ordered W0.5Mo0.5S2 [Cmm2] by r²SCAN+rVV10 => ionization potential (IP) of the isolated layer 6.07 eV, electron affinity of the monolayer 4.23 eV, layer thickness between outermost atomic planes 3.12 angstrom, interlayer distance in the bulk crystal 6.32 angstrom, nearest atom-pair distance across the interlayer gap 3.58 angstrom